Simulation summary

r²SCAN run on BaSi2O2N2 (space group Pbcn) (remark: has imaginary modes) finished: ε_s = 19